Simulation summary

compound & space group & method & result \\
\hline
Sc$_2$HfTaO & P4/mmm, #123 & AM05 & unit cell volume (5 atoms) 83.52 Å³ \\
Ca$_2$Zn$_{17}$ & R$\bar{3}$m, #166 & DFT-r2SCAN & unit cell volume (hexagonal axes, 57 atoms) 900.0 Å³ \\
cubic perovskite SrFeO3 & Pm-3m & DFT-PBE & unit cell volume 57.22 Å³; number of atoms in the cell 5 \\
wurtzite InSb & - & PBE+D3(BJ) & unit cell volume 140.2 Å³; number of formula units Z 2 \\
CAl$_4$Cl$_6$O & R3m, #160 & SevenNet-0+D3(BJ) (machine-learned potential) & unit cell volume (hexagonal axes) 913.8 Å³; number of atoms in the cell 36 \\
alpha-quartz GeO$_2$ & P3$_2$21, #154 & SevenNet-0 (machine-learned potential) & unit cell volume 128.9 Å³; number of atoms in the cell 9; volume per atom 14.32 Å³ \\
ordered MnSe$_{0.5}$S$_{0.5}$ & P4/nmm, #129 & DFT-r2SCAN & unit cell volume (8 atoms) 149.0 Å³; volume per atom 18.63 Å³ \\
Ta3Nb4VC6N2 & Cm & DFT-PBEsol & unit cell volume (Z = 2) 348.6 Å³; volume per atom 10.89 Å³ \\